1. NOP [Ima2, #46]: HSE volume of the conventional unit cell 160.3 Å³, number of atoms in the cell 12
2. Co$_4$IrTi [F-43m, #216]: SevenNet-0 (machine-learned potential) unit-cell volume 291.3 Å³, number of atoms in the cell 24
3. B2 MgO: r²SCAN unit-cell volume (Z = 1) 18.06 Å³, volume per atom 9.030 Å³
4. CaRhNi [Imma]: r2SCAN+rVV10 cell volume V 192.6 Å³, number of formula units Z 4
5. CdGeO$_6$Te [P-31c, #163]: GGA-PBEsol unit cell volume 216.6 Å³, number of formula units Z 2
6. O$_5$TiW [Amm2, #38]: r²SCAN cell volume V 182.0 Å³, number of formula units Z 2
7. Se$_4$TaTl$_3$ [I-43m, #217]: WC unit cell volume 473.4 Å³, number of formula units Z 2
8. hexagonal graphite (C): rev-vdW-DF2 conventional cell volume 34.95 Å³, number of atoms in the cell 4
9. BaPtAu4 [Cmmm]: GGA-PBEsol conventional cell volume 249.7 Å³, number of atoms in the cell 12
10. half-Heusler CoSbTi [F-43m, #216]: PET-MAD-S 1.6+D3(BJ) (machine-learned potential) unit cell volume (12 atoms) 196.1 Å³
11. RhRu$_2$V [Cmcm, #63]: r²SCAN unit cell volume 215.4 Å³, number of atoms in the cell 16
12. tetragonal CaO$_3$Ti [I4/mcm, #140]: r²SCAN unit cell volume 225.0 Å³, number of atoms in the cell 20
13. 2H-CuInO$_2$: PET-OMAD-S (machine-learned potential) unit cell volume (8 atoms) 109.2 Å³
14. wolframite-type ScTaO4 [P2/c]: HSE unit cell volume 140.0 Å³, number of formula units Z 2
15. Ga1 Sc1 Se2 Te1 [Imm2, orthorhombic]: PET-OMAD-S (machine-learned potential) volume of the conventional unit cell 251.1 Å³, number of formula units Z 2, volume per atom 25.11 Å³
16. P$_8$Si$_7$ [C2/m, #12]: HSEsol unit-cell volume (60 atoms) 1288 Å³
17. Ag$_5$Ca [F-43m, #216]: r²SCAN conventional cell volume 477.7 Å³, number of atoms in the cell 24
18. alpha-BMo: revTPSS unit cell volume 164.0 Å³, number of atoms in the cell 16
19. FeO$_3$Si [Pbca, #61]: r2SCAN+U, at 300 K with vibrations cell volume V (80 atoms) 894.4 Å³
20. FeSn2 [I4/mcm]: PET-OMat-S (machine-learned potential) (remark: not the ground state) unit-cell volume (Z = 4) 230.4 Å³
21. Al$_2$InP$_3$ [Cc, #9]: r2SCANh unit cell volume (24 atoms) 527.5 Å³, volume per atom 21.98 Å³
22. CoFe2CrO6 [R32]: r2SCAN+U cell volume V (hexagonal axes) 580.2 Å³, number of formula units Z 6, volume per atom 9.670 Å³
23. Ag$_2$O$_2$Pd [Cmmm, #65]: HSE conventional cell volume (Z = 2) 208.2 Å³, volume per atom 20.82 Å³
24. Ta3AgAu [Cm]: EAM (force field) (remark: doubtful: it relaxed to a cell whose proportions differ from the given one's by over 8%) conventional cell volume 546.9 Å³, number of atoms in the cell 30, volume per atom 18.23 Å³